First-principles data

r2SCAN gives CaBi₂O₃(TeO₃) (#146) a shear modulus of elasticity of 11.8 GPa, a tensile modulus of 32.5 GPa, a Poisson's ratio of 0.37, a calculated density of 7.15 g/cm3, a modulus of hydrostatic compression of 30.2 GPa and a universal anisotropy index A^U of 37.
r2SCAN gives Y₈MnFe₄Sc₂GaO₂₄ (#14) a shear modulus of elasticity of 88 GPa and a tensile modulus of 227 GPa.
r2SCAN predicts that Mn₁₄FeGa (#65) has a shear modulus of elasticity of 54 GPa and a tensile modulus of 135 GPa.
r2SCAN+rVV10 gives CaAg₂Bi₂ (#63) a shear modulus of elasticity of 18.5 GPa, a tensile modulus of 49.4 GPa, a Poisson's ratio of 0.33, a calculated density of 8.98 g/cm3, a modulus of hydrostatic compression of 48.3 GPa and a universal anisotropy index A^U of 0.36.